Calculated properties

r²SCAN run on Ba₃Ga₂N₄ (Pnna), (001) facet, 3 Ba termination above 2 N finished: E_surf = 0.71 J/m^2
r²SCAN run on TaRu3B (Pm-3m), (210) surface finished: E_surf = 2.78 J/m^2
r²SCAN run on Mg₂SnGeN₄ (I-42m), (001) facet (remark: may be polar) finished: E_surf = 2.03 J/m^2
GGA-PBEsol run on La3Ag2Al4 (C2/m), (110) surface, 8.5 Å film finished: E_surf = 1.08 J/m^2
r²SCAN run on SrWN3 (C2/m), (20-1) surface finished: E_surf = 0.94 J/m^2
GGA-PBEsol run on RhPdAl₂ (Fm-3m), (110) facet finished: E_surf = 1.51 J/m^2
r2SCAN+rVV10 run on KBO₂ (R-3c), (01-12) facet finished: E_surf = 0.42 J/m^2
r²SCAN run on AgCuIn₂S₄ (I-42m), (103) facet, a half layer of Ag termination above S finished: E_surf = 0.49 J/m^2
r²SCAN run on stannite-type Cu₂HgGeS₄, (101) facet, a half layer of Hg termination above S finished: E_surf = 0.49 J/m^2
r²SCAN run on Sc₁₂Co₆Al (Im-3), (301) facet finished: E_surf = 1.58 J/m^2
r2SCAN+rVV10 run on MgPtTe (F-43m), (100) facet finished: E_surf = 0.93 J/m^2
r²SCAN run on Ni12Cu2Al13Ge2 (P-3m1), (0001) surface, no spin finished: E_surf = 0.19 J/m^2
HSE run on CrFeSb₄ (P2/m), (110) facet, d_slab = 11.1 Å (remark: doubtful: it includes the strain energy of another functional's geometry) finished: E_surf = 0.35 J/m^2
r²SCAN run on Mg₄Rh₇As₆ (Im-3m), (110) facet finished: E_surf = 1.28 J/m^2
r²SCAN run on AgScSe₂ (R3m), (10-17) facet finished: E_surf = 0.48 J/m^2
r2SCAN+rVV10 run on Pt₇InSb₂ (I4/mmm), (118) facet finished: E_surf = 1.44 J/m^2
r²SCAN run on Zn₄SnGe₄As₆Te (F-43m), (110) facet finished: E_surf = 0.61 J/m^2
r²SCAN run on ZrIr (Cmcm), (021) facet, ZrIr termination above Zr finished: E_surf = 2.34 J/m^2
r2SCAN+rVV10 run on LiCuTe (F-43m), (111) facet finished: E_surf = 0.37 J/m^2
r²SCAN run on La₃Al₁₁ (Immm), (100) facet, La₃Al₁₁ termination above La₃Al₁₁ finished: E_surf = 1.03 J/m^2
r²SCAN run on Ni₇Pt (Fm-3m), (100) facet finished: E_surf = 2.43 J/m^2
r2SCAN+rVV10 run on NdPt2In7 (I4/mmm), (103) surface finished: E_surf = 1.16 J/m^2
r²SCAN run on BaZr₂O₅ (Cmcm), (021) facet finished: E_surf = 0.89 J/m^2
r²SCAN run on CaCu₂Si₂ (I4/mmm), (103) facet finished: E_surf = 1.20 J/m^2
PET-OMat-S (machine-learned potential) run on Hf2Ni4ZnAl (P-3m1), (10-10) surface, 3.5 Å film finished: E_surf = 2.40 J/m^2
r²SCAN run on MgTa₂O₆ (Pbcn), (111) facet finished: E_surf = 1.36 J/m^2
r²SCAN run on LiZrTiTaC2S2 (R3m), (0001) surface finished: E_surf = 0.75 J/m^2
r²SCAN run on Ca₂Pd₂In (C2/c), (11-3) facet finished: E_surf = 0.92 J/m^2
r²SCAN run on CaAg2Al3 (P6/mmm), (30-31) surface finished: E_surf = 1.10 J/m^2
r²SCAN run on Ti₂Al (P6₃/mmc), (11-20) facet finished: E_surf = 2.07 J/m^2
r²SCAN run on Ni₂RhS₄ (Imma), (011) facet, a half layer of Ni₂Rh termination above 4 S finished: E_surf = 1.05 J/m^2
r²SCAN run on Ag₂Mo₃Te₃O₁₆ (C2), (010) facet (remark: may be polar) finished: E_surf = 0.38 J/m^2